Q: What does DFT-PBEsol give for ceria (CeO2) in Fm-3m?
A: The volume of the conventional unit cell is 157.3 Å³ and the number of atoms in the cell is 12.

Q: What does LAK give for LiAuCu in Imma?
A: The unit cell volume (12 atoms) is 204.3 Å³.

Task: estimate the DFT-r2SCAN result for HfZrAsP in R3m.
Answer: unit cell volume (hexagonal axes, 12 atoms) 228.9 Å³

Q: What does DFT-PBEsol give for Tl3Al3P3SbAs2 in P31m, no. 157?
A: The cell volume V (Z = 1) is 310.8 Å³ and the volume per atom is 25.90 Å³.

Q: What does r2SCAN+rVV10 give for Al2PuCl8 in C2/c, no. 15?
A: The conventional cell volume (44 atoms) is 1201 Å³.

Q: What does r2SCAN+SOC give for VCu2Pd in I4/mmm, no. 139?
A: The cell volume is 203.7 Å³ and the number of atoms in the cell is 16.

Q: What does DFT-r2SCAN give for BaBe2As2 in P-3m1, no. 164?
A: The volume of the unit cell is 103.5 Å³, the number of atoms in the cell is 5 and the volume per atom is 20.70 Å³.

Task: estimate the r2SCAN+rVV10 result for Ca4Co4BCSi2 in C2/m, no. 12.
Answer: unit-cell volume (Z = 2) 410.9 Å³

Q: What does DFT-HSE06 give for TlCdInI3Br3 in P1, no. 1?
A: The volume of the conventional unit cell (9 atoms) is 354.8 Å³ and the volume per atom is 39.43 Å³.

Task: estimate the DFT-r2SCAN result for CdGaSbS in R3m.
Answer: volume of the unit cell (hexagonal axes, Z = 3) 325.9 Å³ and volume per atom 27.16 Å³

Task: estimate the rMS-RPBEl result for Sr3Al2MoO9 in P-3m1, no. 164.
Answer: unit cell volume 175.6 Å³, number of formula units Z 1 and volume per atom 11.71 Å³

Task: estimate the PBEsol+U+SOC result for CuAl3P2S2 in P-4m2, no. 115.
Answer: cell volume 155.5 Å³ and number of atoms in the cell 8